According to AMSET without the carriers' screening of phonons (r²SCAN's bands fitted to HSE06's, with spin-orbit coupling), NaInTe<sub>2</sub> (space group #122) (temperature: 300, bands: hse06, carriers: electrons, doping: 19) has a mobility of electrons at 300 K by AMSET of 108 cm²/(V s), a mobility of electrons at 300 K by AMSET along the second-best axis of 109 cm²/(V s), a share of polar phonons in the pure crystal's scattering of electrons at 300 K of 91 %, a rate at which polar phonons scatter electrons in the pure crystal at 300 K of 64.1 per ps, a mobility with 10¹⁹ electrons per cm³ at 300 K by AMSET of 73 cm²/(V s) and a conductivity with 10¹⁹ electrons per cm³ at 300 K by AMSET of 117 S/cm.